r2SCAN meta-GGA predicts that HfRh4Ga3 (P4/mmm) has an atomic volume of 14.4 A^3/atom.

r2SCAN+rVV10 gives K3Y3NpS8 (R-3m) an atomic volume of 27.2 A^3/atom.